Calculated properties

P42/mnm CoGa3(001) on F-43m CdS(110)
functional: r2SCAN+rVV10
minimum interfacial distance: 2.22 Å
interface dipole potential: 0.206 eV